First-principles data

Compound; Space group; Functional; Remark; Result
CaMnSb2; No. 129; r²SCAN+DMFT at 600 K with a fixed double counting, paramagnetic, with an assumed rate for phonons; with mostly assumed scattering; "DMFT-calculated specific electrical resistance at 600 K 42 μΩ cm; DMFT Seebeck coefficient at 600 K 0.0 uV/K"
MnFeB; C2/m; r²SCAN+DMFT at 600 K with a fixed double counting, paramagnetic, with an assumed rate for phonons; -; "DMFT-calculated specific electrical resistance at 600 K 73 μΩ cm; S(600 K) from paramagnetic DMFT 1 uV/K"
cubic sodium tungsten bronze (NaO3W); -; r²SCAN+DMFT at 600 K, paramagnetic, with an assumed rate for phonons; with mostly assumed scattering; "DMFT-calculated specific electrical resistance at 600 K 31 μΩ cm; DMFT Seebeck coefficient at 600 K -5.6 uV/K"